Formula	Space group	Method	Energy of mixing from In3Al2P5 and In3Ga2P5 in the R3m structure [meV/atom]
In6AlGa3P10	Pm, #6	SOGGA	0.320